Calculated properties

HSE06 gives the Te 3d5/2 core level of α-As2Te3 in C2/m a core-level binding energy referenced to the VBM of 569.28 eV. GFN1-xTB (tight binding) predicts that ordered CGe$_{0.25}$Si$_{1.75}$ in P3m1, trigonal has a volume per atom of 15.5 Å³/atom. r²SCAN predicts that Ru and V on each other's sites in Zr$_2$V$_3$Ru in P6$_3$/mmc, hexagonal (charge: 0) has a defect formation energy E$_{form}$ of a closely spaced antisite pair of 0.39 eV. HSE06 + SOC gives HfZrTiNi2Pd2As4 in Pm an intrinsic Seebeck coefficient at room temperature of 0 μV/K, an intrinsic Seebeck coefficient at 600 K of -4 μV/K and an intrinsic Seebeck coefficient at 900 K of -7 μV/K. HSE06 + SOC predicts that electrons in In2AlAs3 in I-4m2 has a peak relaxation-time-normalized power factor at 900 K with S at least 100 μV K⁻¹ in absolute value of 5.1 ×10¹⁰ W/(m K² s). r2SCAN+rVV10 gives K$_3$Ce$_2$PaTe$_6$ in C2/m, monoclinic a total DOS at the Fermi energy calculated with SOC of 0.71 per eV per atom. r2SCAN+rVV10 gives ordered Zr$_{0.25}$Ti$_{0.75}$Te$_2$ in R$\bar{3}$m, rhombohedral an area-normalized exfoliation energy of 19.3 meV/Å², a layer exfoliation energy (ΔE$_{exf}$) of 81 meV/atom, an exfoliation energy E$_{exf}$ referenced to a more stable stacking sequence of 22.4 meV/Å², a monolayer density of states at the Fermi level of 0.40 per eV per atom and a work function W of the 2D sheet of 4.96 eV. r²SCAN gives Mn$_3$Al$_5$ in I4/mmm, tetragonal a ratio of absorption cross-section to particle volume for a small sphere suspended in water at wavelengths of 400 to 700 nm of 12 μm²/μm³ and a ratio of absorption cross-section to particle volume for a small sphere suspended in water at wavelengths of 700 to 1350 nm of 4.3 μm²/μm³.